Calculated properties

potassium lithium palladium oxide (K2Li2PdO4) (space group C2/m) by DFT-r2SCAN → calculated least direct gap 1.49 eV
Lu2MnTiO6 (space group P21/c) by DFT-HSE06 → sizes of the largest moments within atomic spheres (Mn) 4.16 μB